Simulation summary

formula	symmetry	functional	result
cubic Cs3Sb	-	PBEsol+D3(BJ)	volume of the unit cell (Z = 4) 678.1 Å³
MoIrAl3	Cmcm	r²SCAN	unit cell volume (20 atoms) 286.6 Å³
BaPd7ClF15	R3	r2SCAN0	unit cell volume (hexagonal axes, 72 atoms) 997.2 Å³
BaRe2O8	I-4m2	r²SCAN	cell volume 457.6 Å³; number of atoms in the cell 22
ScY2Zn8In	Pmm2	PET-MAD-S 1.6 (machine-learned potential)	unit cell volume 222.3 Å³; number of atoms in the cell 12
BiSbSe3	R3m	PBE+D3(BJ)	unit cell volume (hexagonal axes) 408.2 Å³; number of atoms in the cell 15
Zr2V4Mo2Si3Ge	C2	r²SCAN	volume of the conventional unit cell 365.8 Å³; number of atoms in the cell 24
Ti2SiO6	C2	rigid-ion Morse (force field)	volume of the unit cell (Z = 2) 298.6 Å³
Mg4Pt2SnGe	P-6m2	OFR2	conventional cell volume 146.5 Å³; number of formula units Z 1
LiPt	P-6m2	GGA-PBE	cell volume V 27.84 Å³; number of formula units Z 1
K4ScCr2F12	Fdd2	r2SCAN+U	volume of the unit cell 2278 Å³; number of formula units Z 8
ReSSe	R3m	DFT-LDA	unit cell volume (hexagonal axes) 161.2 Å³; number of formula units Z 3; volume per atom 17.91 Å³
L12 TaCo3	-	vdW-DF3-opt1	volume of the unit cell 46.31 Å³; number of formula units Z 1
Cu4Zr2Te5S	Cm	GGA-PBEsol	unit cell volume (24 atoms) 559.3 Å³
YScSi2O7	C2	MACE-MPA-0 (machine-learned potential)	volume of the conventional unit cell 275.8 Å³; number of formula units Z 2
CoPdZn2	Fm-3m	r²SCAN	unit cell volume 211.5 Å³; number of atoms in the cell 16; volume per atom 13.22 Å³
C5H6N2O2S	P-1	r2SCAN+rVV10	volume of the conventional unit cell 317.4 Å³; number of formula units Z 2
Pt3Ge	I4/mcm	r²SCAN	cell volume V (Z = 4) 244.4 Å³
Sc2AlSi2	P4/mbm	r²SCAN	cell volume V 173.3 Å³; number of atoms in the cell 10; volume per atom 17.33 Å³
InGaTe3	Cc	r2SCAN+rVV10	unit cell volume 674.4 Å³; number of formula units Z 4
Sr8Al12O21Te2	Pm	r²SCAN	volume of the unit cell 797.2 Å³; number of atoms in the cell 43; volume per atom 18.54 Å³
MoTiSiGe3	C2	HSE	cell volume (12 atoms) 178.7 Å³
LiMnFeGe	F-43m	GGA-PBE	unit-cell volume 188.8 Å³; number of atoms in the cell 16
Ti4PdPt3Ge4	P-43m	GGA-PBEsol	volume of the unit cell 206.6 Å³; number of atoms in the cell 12; volume per atom 17.21 Å³
LaSn5	Immm	r²SCAN	cell volume V 340.8 Å³; number of atoms in the cell 12
CsTlCeCl6	P-31c	r2SCAN+rVV10	unit cell volume (Z = 2) 671.6 Å³; volume per atom 37.31 Å³
SnZnS2	P-6m2	rev-vdW-DF2	volume of the unit cell (Z = 2) 223.3 Å³; volume per atom 27.91 Å³
infinite-layer LaNiO2	-	r2SCAN+D4	cell volume (Z = 1) 52.12 Å³
cubic PbZrO3	Pm-3m	GGA-PBE	unit cell volume 73.39 Å³; number of formula units Z 1
RbClF	I4/mmm	DFT-LDA	cell volume (12 atoms) 271.0 Å³; volume per atom 22.58 Å³
IrBiSb	P2_1/c	GGA-PBEsol	volume of the unit cell (Z = 4) 279.6 Å³
Y2P	P4/nmm	vdW-DF-cx	unit-cell volume (6 atoms) 136.4 Å³